First-principles data

Compound	Symmetry	System	Method	Result
monoclinic Pb3Fe2P4O16	P2_1/c	-	r2SCAN+U	m*_DOS (electrons) 19 m0; effective density of states in the conduction band at 300 K 2e+21 cm⁻³; ΔE to next CB (same spin) 0.00 eV; effective mass of a hole (m*_h) 7.2 m0; density of states effective mass of holes 7.5 m0; valence-band effective DOS at 300 K 5.1e+20 cm⁻³
monoclinic Au3Ag2Ge	P2_1/m	-	r2SCAN meta-GGA	reflectance (λ = 450 nm) 66 %; reflectance (λ = 550 nm) 67 %; reflectance (λ = 633 nm) 67 %; reflectance (λ = 650 nm) 67 %
rhombohedral Al2Co3Mo3	R32	-	HSE06 hybrid DFT	near-Fermi-level density of states (DOS, window half-width ≈ 0.2 eV) 0.623 states/eV per atom
orthorhombic InRh3Mg2	Cmmm	-2.25% strain along the [100] axis, no transverse cell relaxation	PET-OMat-S (machine-learned potential)	elastic strain energy 5.806 meV/atom; uniaxial stress σ (positive in tension) -5.361 GPa
hexagonal Pd2Sr	P6_3/mmc	-	r2SCAN meta-GGA	ε_1 at 633 nm 0.84; imaginary part of the dielectric constant at a wavelength of 633 nm 18
half-Heusler PdScSb	F-43m	121Sb Mössbauer parameters	r2SCAN meta-GGA	isomer shift at Sb nuclei (InSb standard) 2.05 mm/s; Sb quadrupole interaction eQV_zz 0.00 mm/s
monoclinic Pd2RhSc8	C2/m	-	r2SCAN meta-GGA	E_f -0.55 eV atom⁻¹
monoclinic ScCo3O6	C2/m	-	HSE06 hybrid DFT	calculated direct band gap 4.16 eV